Computed values

Crystal & Symmetry & Functional & Remark & Lowest plasmon energy for the electric field along the most conductive direction or averaged over directions [eV] \\
\hline
SrAlSi & P6_3/mmc & r²SCAN, for the best-conducting or the mean polarisation & above a zero of ε1 at 1.41 eV that is too damped to count & 12.61 \\